Calculations on SrCaU2O8 (R-3m) with r2SCAN meta-GGA yield a theoretical least direct gap of 2.71 eV and a theoretical band gap with spin-orbit coupling of 2.24 eV.

Calculations on Ba2Bi2CuZnF14 (#15) with r2SCAN meta-GGA yield an energy above hull of 52 meV/atom, a cohesive energy of 4.26 eV/atom, a density of 5.92 g/cm³ and a formation energy with spin-orbit coupling of -2.883 eV/atom.

With r2SCAN meta-GGA, we obtain for La2NiOsO6 (#14) a shear modulus of 57 GPa and a Young's modulus of 154 GPa.

With r2SCAN meta-GGA, we obtain for Er2Cu2In (#127) a quadrupole coupling size (In) of 186 MHz and a highest NQR line (In) of 31.0 MHz.

Calculations on K2CrCl2Br2 (I4/mmm) with vdW-DF-cx yield a magnetic moment of 0.57 μB/atom.

With r2SCAN with hybrid band edges, we obtain for amorphous Nb0.9Y0.1O2.4 on InAs (remark: a learned potential made the glass; this method failed its lab check) an electron barrier of 2.143 eV and a hole barrier of 3.132 eV.

With HSE06 hybrid DFT, we obtain for FrRu(SO4)2 (#12) a theoretical band gap of 2.40 eV.

Calculations on Ra3TiTa2O9 (#2) with r2SCAN+U yield a field gradient Vzz (Ti) of 4.73 ×10²¹ V/m², a field gradient's asymmetry (Ti) of 0.66, a quadrupole coupling size (Ti) of 28.3 MHz, a highest NQR line (Ti) of 5.78 MHz, a field gradient Vzz (Ta) of 2.68 ×10²¹ V/m² and a field gradient's asymmetry (Ta) of 0.45.

With r2SCAN+U, we obtain for BiNiTeO6 (#163) (remark: has imaginary modes; without LO-TO splitting) a highest zone-center phonon of 661 cm-1.

With r2SCAN meta-GGA, we obtain for Mg2Ir3Sn2 (#166) a mean Bader charge (Mg) of 1.59 e, a mean Bader charge (Ir) of -1.53 e and a mean Bader charge (Sn) of 0.71 e.

Calculations on RhI3 (C2/m) with r2SCAN+rVV10 yield a bulk over shear modulus of 1.73, a longitudinal sound speed of 2.51 km/s, a transverse sound speed of 1.43 km/s, a mean sound speed of 1.59 km/s, a Debye temperature of 149 K and a minimum lattice thermal conductivity of 0.29 W/(m K).

With r2SCAN+SOC, we obtain for potassium hexachlorotitanate (#164) a theoretical band gap of 2.37 eV.

Calculations on neptunium-237 Mössbauer spectra of NpPuO5 (#15) with r2SCAN meta-GGA yield an isomer shift against NpAl2 (Np) of -25 mm/s.

Calculations on P on Se's site in ScSiSe3 (R-3) (in the growth that favours it most) with r2SCAN+rVV10 with HSE06 band edges yield a formation energy with Fermi level in mid gap of 1.71 eV.

Calculations on conduction electrons in lead diselenide (#140) with r2SCAN + SOC (remark: The undoped crystal's own electrons and holes change the coefficient by 10 μV/K or more up to 10¹⁹ per cm³ at 300 K, up to 10²⁰ at 600 K and up to 10²⁰ at 900 K, and the second set's often at heavier doping and lower temperature too. Those values hang on the overlap, and on giving electrons and holes the same relaxation time. r2SCAN can close a real gap. HSE06 gives these bands no gap) yield a Seebeck coefficient at 300 K (doping 1e+18 per cm³) of -28 μV/K, a Seebeck coefficient at 300 K (doping 1e+19 per cm³) of -34 μV/K, a Seebeck coefficient at 300 K (doping 1e+20 per cm³) of -42 μV/K and a Seebeck coefficient at 300 K (doping 1e+21 per cm³) of -16 μV/K.

Calculations on AgIn2 (R-3m) with DFT (PBEsol) yield a lattice constant a of 3.271 Å, a lattice constant c of 21.46 Å, a density of 8.454 g/cm³ and a mean distance to the nearest neighbour of 2.941 Å.

Calculations on S on the Sb site (S_Sb) in RbSbS2 (#2) (site 2i at 0.31 0.42 0.85) with r2SCAN+rVV10 with HSE06 band edges yield a unpaired electrons (charge +1) of 0.00, a unpaired electrons (charge 0) of 1 and a unpaired electrons (charge -1) of 0.00.

With r2SCAN meta-GGA, we obtain for Th3Si2 (#127) an elastic constant (C11) of 163 GPa, an elastic constant (C12) of 47.2 GPa, an elastic constant (C13) of 69.2 GPa, an elastic constant (C33) of 134 GPa, an elastic constant (C44) of 69.2 GPa and an elastic constant (C66) of 41.2 GPa.

With r2SCAN with HSE06 band edges, we obtain for a Sr-for-Ag substitution (Sr_Ag) in α-magnesium silver antimonide (site 8e at 0.28 0.28 0.25, in the growth that favours it most) (remark: further charges may be stable) a formation energy with Fermi level at valence band top (charge +1) of 2.21 eV and a formation energy with Fermi level at valence band top (charge 0) of 2.50 eV.

Calculations on YRuSi (P4/nmm) with r2SCAN meta-GGA yield a lowest optical phonon at the zone centre (negative if imaginary) of 130.5 cm⁻¹.

With DFT (PBEsol), we obtain for ZrGeO4 (I41/a) a bulk modulus of 224 GPa. As measured, it has a bulk modulus of 238 GPa.

With DFT (PBEsol), we obtain for CsRbOsO2F4 (#8) (+3% biaxial strain in the (001) plane) a lowest optical phonon at the zone centre (negative if imaginary) of 41.93 cm⁻¹.

With r2SCAN meta-GGA, we obtain for CaMg2As2 (#164) a strongest Raman line of 170 cm-1, a strongest Raman line percent of area of 46, a strongest Raman line efficiency of 630 ×10⁻⁹ per cm per sr, a total Raman efficiency of 1400 ×10⁻⁹ per cm per sr and a mean electronic permittivity of 7.67.

With DFT (PBEsol), we obtain for L12 Fe3Pt (Pm-3m) (-2.4% biaxial strain in the (110) plane) (remark: without LO-TO splitting) a highest zone-center phonon of 311 cm-1.

Calculations on Fr2NaTlF6 (#225) with r2SCAN shifted to the HSE06 gap yield an onset of direct absorption at 10 per μm of 6.10 eV, a direct absorption at 589 nm of 0.00 per μm and an efficiency of an ideal solar cell 0.5 μm thick by direct absorption of 0.0 %.

Calculations on TbFe2Ge2 (#139) with r2SCAN meta-GGA yield an interband ε2 (0.5 eV) of 29, an interband ε2 (0.75 eV) of 27, an interband ε2 (1 eV) of 27, an interband ε2 (1.25 eV) of 26, an interband ε2 (1.5 eV) of 24 and an interband ε2 (2 eV) of 15.

Calculations on Y2Zn3Ge (#25) with r2SCAN meta-GGA yield a colour CIELAB (L*) of 71, a colour CIELAB (a*) of 5, a colour CIELAB (b*) of 12 and a colour CIELAB (C*) of 14.

With r2SCAN+rVV10 with HSE06 band edges, we obtain for Cl on Se's site in PdSe2 (P21/c) (remark: further charges may be stable) a unpaired electrons (charge 0) of 1 and a unpaired electrons (charge -1) of 0.00.

Calculations on TaS5 (#11) with HSE06 + SOC yield a undoped Seebeck coefficient (third, 300 K) of 5 μV/K and a undoped Seebeck coefficient (third, 900 K) of -10 μV/K.

Calculations on ordered Cd0.5Zn0.5SnAs2 (#82) with r2SCAN+rVV10 yield a gap slope with pressure of 74.1 meV/GPa, a theoretical gap slope with log volume of -4.52 eV, a theoretical least direct gap slope with log volume of -4.52 eV and a hydrostatic bulk modulus of 60.9 GPa.

With r2SCAN meta-GGA, we obtain for Ca2MnCu3As4 (#115) (remark: metallic, and in good metals electrons carry most of the heat) a bulk over shear modulus of 2.31, a longitudinal sound speed of 4.73 km/s, a transverse sound speed of 2.47 km/s, a mean sound speed of 2.77 km/s, a Debye temperature of 314 K and a minimum lattice thermal conductivity of 0.78 W/(m K).

Calculations on Y2MoO6 (#142) with r2SCAN meta-GGA yield an energy above hull of 18 meV/atom, a cohesive energy of 6.63 eV/atom and a density of 5.30 g/cm³.